Simulation summary

Crystal; Symmetry; Method; Remark; Result
Na2SiSe3; Cmc21; HSE06+BSE; -; EB of the lowest-lying direct exciton 0.803 eV
pyrite-type CuS2(100)/rock-salt NdSb(100) junction; -; r2SCAN+rVV10; -; "W_sep 0.80 J m-2; shortest nearest-neighbor distance across the interface 2.49 Å; contact potential across the interface 1.31 eV"
L21 Co2FeAl(110)/perovskite CaSnO3(100) Schottky contact, fit 3; -; r2SCAN+rVV10 with HSE06 band edges; this method failed a lab check: a barrier's change between two metals on one substrate; "ΦBn 0.316 eV; ΦBp 3.89 eV"
triclinic BiC3N3H6S6; P-1; r2SCAN+rVV10 shifted to the HSE06 gap; -; "direct absorption onset at α = 1 μm⁻¹ 3.39 eV; calculated excess of the optical onset over the energy gap 0.09 eV; direct absorption onset at α = 10 μm⁻¹ 3.56 eV; direct absorption coefficient at 589 nm 0.00 per μm; maximum theoretical PV efficiency for a 0.5-micrometer-thick absorber (direct absorption only) 1.8 %"